First-principles data

PBE0 gives β-Ga2O3 (space group C2/m, monoclinic) a theoretical lowest direct band-gap energy E_dir of 4.822 eV. Experiment gives it a smallest direct gap of 4.9 eV (β, ARPES).